beta-CsBiS2 [P21/c] was studied in r2SCAN+rVV10, where its electron mass (along c) equals 0.30 m_e, its electron mass (along b) equals 0.54 m_e and its electron mass (normal to the bc plane) equals 5.2 m_e.

Within r2SCAN+U, BaCaMoF₇ [P2₁/c] is found to have an electron mass (at 10° from a) of 19 m_e and an electron mass (along b) of 31 m_e.

Within r2SCAN+rVV10, Cs6Au2H3Cl [C2/m] is found to have an electron mass (along b) of 0.41 m_e, an electron mass (at 7° from c) of 0.58 m_e and an electron mass (at 7° from the normal to the bc plane) of 1.4 m_e.

US₄Cl [P-1] was studied in r2SCAN+rVV10, where its electron mass (at 3° from a) equals 2.4 m_e and its electron mass (at 18° from the normal to the ab plane) equals 28 m_e.

EuAl₄S₇ [Pmn2₁] was studied in r²SCAN, where its electron mass (along a) equals 0.31 m_e, its electron mass (along c) equals 0.94 m_e and its electron mass (along b) equals 1.7 m_e.

Cu3NbTeSe3 [R3m] was studied in r²SCAN, where its electron mass (in the ab plane) equals 1.1 m_e and its electron mass (along c) equals 1.0 m_e.

BeVSi2O6 [C2/c] was studied in r2SCAN+U, where its electron mass (along b) equals 0.46 m_e, its electron mass (at 2° from [10−1]) equals 0.53 m_e and its electron mass (at 20° from the normal to the ab plane) equals 0.61 m_e.

Within r2SCAN+rVV10, CsSrP [P4/nmm] is found to have an electron mass (in the ab plane) of 0.43 m_e and an electron mass (along c) of 0.91 m_e.

lutetium oxycarbonate [Cmcm] was studied in r²SCAN, where its electron mass (along a) equals 1.1 m_e, its electron mass (along b) equals 1.1 m_e and its electron mass (along c) equals 2.0 m_e.

K2PbThTe4 [P2/m] was studied in r2SCAN+rVV10, where its electron mass (along b) equals 0.47 m_e, its electron mass (along [101]) equals 0.76 m_e and its electron mass (at 4° from [10−1]) equals 14 m_e.

YBi₃Ti₃O₁₂ [Pc] was studied in r²SCAN, where its electron mass (along c) equals 0.85 m_e and its electron mass (along b) equals 0.90 m_e.

Within r2SCAN+rVV10, RbSO₂Br [Pmmn] is found to have an electron mass (along a) of 0.30 m_e and an electron mass (along b) of 7.8 m_e.

Sn₂VF₈ [C2/m] was studied in r2SCAN+U+rVV10, where its electron mass (at 15° from [10−1]) equals 30 m_e, its electron mass (along b) equals 46 m_e and its electron mass (at 31° from [101]) equals 48 m_e.

Within r²SCAN, Cs₂PaF₇ [C2/c] is found to have an electron mass (along c) of 18 m_e.

bismuth trifluoride [Cmcm] was studied in r²SCAN, where its electron mass (along b) equals 0.77 m_e, its electron mass (along a) equals 0.88 m_e and its electron mass (along c) equals 4.2 m_e.

K₂ZnPd₂O₆ [C2/m] was studied in r²SCAN, where its electron mass (at 19° from [10−1]) equals 1.4 m_e, its electron mass (along b) equals 1.9 m_e and its electron mass (at 8° from [101]) equals 7.5 m_e.

Ca2ZrS4 [Pbam] was studied in r²SCAN, where its electron mass (along c) equals 0.34 m_e, its electron mass (along a) equals 1.4 m_e and its electron mass (along b) equals 8.5 m_e.

C35H27N3O2 [C2] was studied in r2SCAN+rVV10, where its electron mass (along b) equals 3.7 m_e.

Within r²SCAN, Gd₂Si₄CN₆ [P2₁/c] is found to have an electron mass (at 2° from a) of 7.4 m_e and an electron mass (along b) of 12 m_e.

Within r²SCAN, Fr₂ScF₅ [P4/mmm] is found to have an electron mass (in the ab plane) of 0.50 m_e and an electron mass (along c) of 0.70 m_e.

Within r2SCAN+rVV10, K₃VTe₂Se₂ [Fmm2] is found to have an electron mass (along b) of 0.80 m_e, an electron mass (along a) of 1.5 m_e and an electron mass (along c) of 2.1 m_e.

CsNaGa2Cl8 [R-3] was studied in r2SCAN+rVV10, where its electron mass (in the ab plane) equals 0.58 m_e and its electron mass (along c) equals 0.69 m_e.

Within r2SCAN+rVV10, AgTcBr₅ [C2/c] is found to have an electron mass (at 3° from c) of 0.42 m_e, an electron mass (along b) of 5.6 m_e and an electron mass (at 3° from the normal to the bc plane) of 12 m_e.

platinum tetrafluoride [P2₁2₁2₁] was studied in r²SCAN, where its electron mass (along a) equals 5.1 m_e, its electron mass (along c) equals 9.0 m_e and its electron mass (along b) equals 16 m_e.